1. C28H18P6 in P-1: r2SCAN+D3(BJ) theoretical minimum direct band gap 1.385 eV
2. Hf3Ti2In3 in P63/mcm: r²SCAN largest sphere-integrated spin magnetic moment 0.70 μ_B
3. Gd2Si2O7 in C2/m: r²SCAN electron density-of-states effective mass 26 m_0, effective density of states for electrons at T = 300 K 3.2e+21 cm⁻³, energy distance to the next-lowest conduction band with the same spin orientation 0.00 eV, effective mass (holes) 3.2 m_0, mh* (DOS) 4.2 m_0, valence-band effective DOS at 300 K 2.1e+20 cm⁻³
4. Na4CdO3 in I-4m2: G₀W₀@HSE06 lowest direct HSE06+G0W0 bandgap 3.71 eV, excess of the smallest direct quasiparticle bandgap over the fundamental one in one-shot GW from HSE06 0.00 eV
5. CrV5O12 in C2: r2SCAN+U shifted to the HSE06 gap theoretical E_onset − Eg 0.11 eV, photon energy at which the direct absorption coefficient reaches 10 μm⁻¹ 2.48 eV, coefficient of direct absorption for 589 nm light 0.00 per μm, maximum theoretical PV efficiency for a 0.5-micrometer-thick absorber (direct absorption only) 17.8 %
6. ordered BaS0.25Se0.75 in R-3m: r²SCAN reciprocal of the direction-averaged inverse hole effective mass 0.568 m_0
7. Sc8PtAu2 in C2/m, neutral Pt vacancy defect (VPt), Pt-rich: r²SCAN formation energy of the unrelaxed defect 4.28 eV, total magnetic moment change ΔM 1.9 μ_B
8. a-IGZO (Zn:In:Ga = 46:32:22): r2SCAN+rVV10 (remark: a learned potential made the glass) mean Born effective charge of gallium 2.88 e, mean Born effective charge of indium 3.20 e, mean Born effective charge of oxygen -2.07 e, mean Born effective charge of zinc 2.12 e
9. Cs3Tl3PbI8 in R-3m: r2SCAN+rVV10 electric field gradient (EFG) Vzz at lead nuclei 1.02 ×10²¹ V/m², ηQ(Pb) 0.00
10. AuAlCr4S8 in F-43m: r2SCAN and HSE06 (remark: signs depend on the cell's orientation) piezoelectric charge constant (d14) -2.0 pC/N
11. ScMnGe in P-62m: r²SCAN stiffness coefficient c11 165 GPa, stiffness coefficient c12 41.3 GPa, stiffness coefficient c13 63.0 GPa, stiffness coefficient c33 169 GPa, stiffness coefficient c44 84.1 GPa
12. CoAg in P-3m1, (10-10) surface, 7.0 Å film: r2SCAN+rVV10 net magnetic moment μ 0.98 μ_B/atom
13. Sc3MoC3 in Cmcm: r²SCAN average Bader volume of Sc 10.1 Å^3, average Bader volume of Mo 20.4 Å^3, average Bader volume of C 15.8 Å^3
14. Rb5HCl4 in Immm: r2SCAN+rVV10 rubidium 4p occupation number per atom 6.0, band center ε_4p − E_VBM of occupied Rb states -10.34 eV, hydrogen 1s occupation number per atom 1.6, band center ε_1s − E_VBM of occupied H states -0.21 eV, chlorine 3p occupation number per atom 5.8, band center ε_3p − E_VBM of occupied Cl states -2.53 eV
15. KCd4Sb3 in P4/mmm: MACE-MPA-0 (machine-learned potential) lowest zone-center optical phonon frequency (negative if imaginary) 21.54 1/cm
16. TaNbCu2Al2 in Amm2: r²SCAN stiffness coefficient c11 317 GPa, stiffness coefficient c12 103 GPa, stiffness coefficient c13 112 GPa, stiffness coefficient c22 319 GPa, stiffness coefficient c23 97.8 GPa, stiffness coefficient c33 329 GPa
17. C4H16I4N2O2Pb in P21/c: r2SCAN+rVV10 heat of formation -0.46 eV per atom
18. Cs3Sm2TmSe6 in C2/m: r2SCAN+rVV10 effective hole mass parallel to a 0.56 m_0, hole effective mass along b 0.56 m_0, hole effective mass mh* normal to the (001) plane 3.9 m_0
19. Cd3Sn2Se4Te in R3m: GGA-PBEsol DOS within ~0.2 eV of EF 0.184 states/eV per atom
20. Ge(SO4)2 in P21/c: HSE net magnetic moment μ 0.00 μ_B/atom
21. ZrTi7Au2Ag2 in I4mm: r²SCAN unit-cell edge length a 4.273 Å, unit cell dimension c 23.11 Å, density ρ 8.153 g/cm3, mean nearest-neighbour distance 2.837 Å, d_min(Zr–first shell) 2.930 Å, maximum first-shell Zr–neighbour separation r_max 3.023 Å
22. K2Ca2(CO3)3 in R3: r2SCAN with spin–orbit coupling spin splitting ΔEVB 0.00 meV, magnitude of the conduction-band spin splitting 0.00 meV
23. KScO2 in R-3m: r2SCAN with spin–orbit coupling spin splitting ΔEVB 0.00 meV, VB spin-splitting coefficient α 0.00 eV Å, magnitude of the conduction-band spin splitting 0.00 meV, conduction-band spin-splitting coefficient α 0.00 eV Å
24. BaAu2In5 in C2/m: r²SCAN theoretical E_gap with SO coupling 0.00 eV